| crystal | symmetry | system | theory | remark | result |
|---|---|---|---|---|---|
| Ca₃BN₃ | No. 123 | biaxial ε∥ = -3.6%, (001) plane | SevenNet-l3i5 (machine-learned potential) | - | energy relative to the unstrained cell 19.00 meV/atom; mean in-plane stress, positive in tension -5.984 GPa |
| PtCoOSe | R3m | -1.2% biaxial strain in the (10-10) plane | PBE | doubtful | energy relative to the unstrained cell 3.856 meV/atom |